Ag2CdI4 (I-42m), (101) surface, 11.3 Å film | r2SCAN+SOC (remark: doubtful: it includes the strain energy of another functional's geometry) | surface energy γ: 0.10 J/m²
tetragonal Ba2Rh (P4_2/mnm) | HISS | density of states within about 0.4 eV of the Fermi energy: 0.721 states/eV per atom
Ba2LaTaO6 (P21/c), temperature: 300 | Boltzmann equation in the hybrid HSE06 | average lattice thermal conductivity at 300 K (HSE06): 1.13 W m-1 K-1 | lowest principal lattice thermal conductivity (LTC) at 300 K from an HSE06 phonon BTE calculation: 1.09 W m-1 K-1 | max/min LTC anisotropy at 300 K (DFT-HSE06 + BTE): 1.06 | HSE06-BTE average phonon linewidth normalized by frequency at 300 K: 6.90 % | HSE06 BTE fraction of phonon thermal conductivity arising from intermode tunneling at 300 K: 42.05 %
fluorite TiO2 (Fm-3m) | LDA+U | lowest zone-center optical phonon frequency (negative if imaginary): 98.32 cm-1